{"compound": "RbKCa2Sb2", "space_group": "P4mm", "system": "at 300 K", "method": "r2SCAN+rVV10", "phonon frequency at which cumulative κ_lat reaches 50% of the total [cm⁻¹]": 34, "phonon frequency at which cumulative κ_lat reaches 90% of the total [cm⁻¹]": 188}
{"compound": "LiMnPO4", "space_group": "Cmcm", "system": "600 K", "method": "r2SCAN+U", "phonon frequency at which cumulative κ_lat reaches 50% of the total [cm⁻¹]": 91, "phonon frequency at which cumulative κ_lat reaches 90% of the total [cm⁻¹]": 275}
{"compound": "BaTaF7", "space_group": "P21/m", "system": "300 K", "method": "r2SCAN meta-GGA", "phonon frequency at which cumulative κ_lat reaches 50% of the total [cm⁻¹]": 48, "phonon frequency at which cumulative κ_lat reaches 90% of the total [cm⁻¹]": 467}
{"compound": "NaSr3BiO6", "space_group": "R-3c", "system": "600 K", "method": "r2SCAN meta-GGA", "phonon frequency at which cumulative κ_lat reaches 50% of the total [cm⁻¹]": 51, "phonon frequency at which cumulative κ_lat reaches 90% of the total [cm⁻¹]": 140}
{"compound": "Zr4O5N2", "space_group": "I4cm", "system": "600 K", "method": "r2SCAN meta-GGA", "phonon frequency at which cumulative κ_lat reaches 50% of the total [cm⁻¹]": 64, "phonon frequency at which cumulative κ_lat reaches 90% of the total [cm⁻¹]": 197}
{"compound": "CoPtIrO6", "space_group": "P-31c", "system": "300 K", "method": "r2SCAN+U", "phonon frequency at which cumulative κ_lat reaches 50% of the total [cm⁻¹]": 81, "phonon frequency at which cumulative κ_lat reaches 90% of the total [cm⁻¹]": 174}
{"compound": "Li2Ag3PuO6", "space_group": "C2/m", "system": "at 300 K", "method": "r2SCAN meta-GGA", "phonon frequency at which cumulative κ_lat reaches 50% of the total [cm⁻¹]": 45, "phonon frequency at which cumulative κ_lat reaches 90% of the total [cm⁻¹]": 134}
{"compound": "RbYO2", "space_group": "R-3m", "system": "600 K", "method": "r2SCAN meta-GGA", "phonon frequency at which cumulative κ_lat reaches 50% of the total [cm⁻¹]": 96, "phonon frequency at which cumulative κ_lat reaches 90% of the total [cm⁻¹]": 238}
{"compound": "DyNiBi", "space_group": "F-43m", "system": "600 K", "method": "r2SCAN meta-GGA", "phonon frequency at which cumulative κ_lat reaches 50% of the total [cm⁻¹]": 67, "phonon frequency at which cumulative κ_lat reaches 90% of the total [cm⁻¹]": 117}
{"compound": "Sr2MnHfSe5", "space_group": "Cmc21", "system": "300 K", "method": "r2SCAN+rVV10", "phonon frequency at which cumulative κ_lat reaches 50% of the total [cm⁻¹]": 32, "phonon frequency at which cumulative κ_lat reaches 90% of the total [cm⁻¹]": 105}
{"compound": "Ba4Te3Se", "space_group": "Cmmm", "system": "at 300 K", "method": "r2SCAN+rVV10", "phonon frequency at which cumulative κ_lat reaches 50% of the total [cm⁻¹]": 44, "phonon frequency at which cumulative κ_lat reaches 90% of the total [cm⁻¹]": 81}
{"compound": "BaBi2O6", "space_group": "P-31m", "system": "600 K", "method": "r2SCAN meta-GGA", "phonon frequency at which cumulative κ_lat reaches 50% of the total [cm⁻¹]": 49, "phonon frequency at which cumulative κ_lat reaches 90% of the total [cm⁻¹]": 204}
{"compound": "La3YO6", "space_group": "Ia-3", "system": "600 K", "method": "r2SCAN meta-GGA", "phonon frequency at which cumulative κ_lat reaches 50% of the total [cm⁻¹]": 45, "phonon frequency at which cumulative κ_lat reaches 90% of the total [cm⁻¹]": 107}
{"compound": "FeTaO4", "space_group": "P2/c", "system": "300 K", "method": "r2SCAN+U", "phonon frequency at which cumulative κ_lat reaches 50% of the total [cm⁻¹]": 68, "phonon frequency at which cumulative κ_lat reaches 90% of the total [cm⁻¹]": 253}
{"compound": "ZnMn(CO3)2", "space_group": "R-3", "system": "600 K", "method": "r2SCAN+U", "phonon frequency at which cumulative κ_lat reaches 50% of the total [cm⁻¹]": 91, "phonon frequency at which cumulative κ_lat reaches 90% of the total [cm⁻¹]": 248}
{"compound": "LiSr3Be3(BO3)3F4", "space_group": "R3m", "system": "300 K", "method": "r2SCAN meta-GGA", "phonon frequency at which cumulative κ_lat reaches 50% of the total [cm⁻¹]": 63, "phonon frequency at which cumulative κ_lat reaches 90% of the total [cm⁻¹]": 336}
{"compound": "TiVO4", "space_group": "Cm", "system": "600 K", "method": "r2SCAN+U", "phonon frequency at which cumulative κ_lat reaches 50% of the total [cm⁻¹]": 104, "phonon frequency at which cumulative κ_lat reaches 90% of the total [cm⁻¹]": 310}
{"compound": "TeO3", "space_group": "P6322", "system": "300 K", "method": "r2SCAN meta-GGA", "phonon frequency at which cumulative κ_lat reaches 50% of the total [cm⁻¹]": 98, "phonon frequency at which cumulative κ_lat reaches 90% of the total [cm⁻¹]": 191}
{"compound": "ScSbSe3", "space_group": "P21/m", "system": "300 K", "method": "r2SCAN+rVV10", "phonon frequency at which cumulative κ_lat reaches 50% of the total [cm⁻¹]": 32, "phonon frequency at which cumulative κ_lat reaches 90% of the total [cm⁻¹]": 90}
{"compound": "MgNiPdF6", "space_group": "P42nm", "system": "at 300 K", "method": "r2SCAN+U", "phonon frequency at which cumulative κ_lat reaches 50% of the total [cm⁻¹]": 70, "phonon frequency at which cumulative κ_lat reaches 90% of the total [cm⁻¹]": 167}
{"compound": "6H-TlNiF3", "system": "300 K", "method": "r2SCAN+U", "phonon frequency at which cumulative κ_lat reaches 50% of the total [cm⁻¹]": 34, "phonon frequency at which cumulative κ_lat reaches 90% of the total [cm⁻¹]": 216}
{"compound": "GaCrSbO6", "space_group": "P42nm", "system": "600 K", "method": "r2SCAN+U", "phonon frequency at which cumulative κ_lat reaches 50% of the total [cm⁻¹]": 93, "phonon frequency at which cumulative κ_lat reaches 90% of the total [cm⁻¹]": 236}
{"compound": "Cu2HgSnTe2Se2", "space_group": "C2", "system": "300 K", "method": "r2SCAN+rVV10", "phonon frequency at which cumulative κ_lat reaches 50% of the total [cm⁻¹]": 21, "phonon frequency at which cumulative κ_lat reaches 90% of the total [cm⁻¹]": 76}
{"compound": "Mg3Hf2ZrN6", "space_group": "C2/m", "system": "at 300 K", "method": "r2SCAN meta-GGA", "phonon frequency at which cumulative κ_lat reaches 50% of the total [cm⁻¹]": 73, "phonon frequency at which cumulative κ_lat reaches 90% of the total [cm⁻¹]": 260}
{"compound": "Y4Te2SeS4", "space_group": "C2/m", "system": "300 K", "method": "r2SCAN+rVV10", "phonon frequency at which cumulative κ_lat reaches 50% of the total [cm⁻¹]": 47, "phonon frequency at which cumulative κ_lat reaches 90% of the total [cm⁻¹]": 239}
{"compound": "K4Na2TeO6", "space_group": "P21/c", "system": "300 K", "method": "r2SCAN meta-GGA", "phonon frequency at which cumulative κ_lat reaches 50% of the total [cm⁻¹]": 52, "phonon frequency at which cumulative κ_lat reaches 90% of the total [cm⁻¹]": 424}
{"compound": "Bi4SnSe7", "space_group": "P-3m1", "system": "at 300 K", "method": "r2SCAN+rVV10", "phonon frequency at which cumulative κ_lat reaches 50% of the total [cm⁻¹]": 25, "phonon frequency at which cumulative κ_lat reaches 90% of the total [cm⁻¹]": 97}
{"compound": "A15 Ta3Sn", "system": "300 K", "method": "r2SCAN meta-GGA", "phonon frequency at which cumulative κ_lat reaches 50% of the total [cm⁻¹]": 66, "phonon frequency at which cumulative κ_lat reaches 90% of the total [cm⁻¹]": 135}
{"compound": "ScAlN2", "space_group": "Pmc21", "system": "600 K", "method": "r2SCAN meta-GGA", "phonon frequency at which cumulative κ_lat reaches 50% of the total [cm⁻¹]": 139, "phonon frequency at which cumulative κ_lat reaches 90% of the total [cm⁻¹]": 329}
{"compound": "Sc2SiS", "space_group": "R-3m", "system": "600 K", "method": "r2SCAN meta-GGA", "phonon frequency at which cumulative κ_lat reaches 50% of the total [cm⁻¹]": 131, "phonon frequency at which cumulative κ_lat reaches 90% of the total [cm⁻¹]": 218}
{"compound": "SrCaSe2", "space_group": "R-3m", "system": "300 K", "method": "r2SCAN+rVV10", "phonon frequency at which cumulative κ_lat reaches 50% of the total [cm⁻¹]": 77, "phonon frequency at which cumulative κ_lat reaches 90% of the total [cm⁻¹]": 131}
{"compound": "Ba3La2(CO3)5F2", "space_group": "C2/m", "system": "300 K", "method": "r2SCAN meta-GGA", "phonon frequency at which cumulative κ_lat reaches 50% of the total [cm⁻¹]": 40}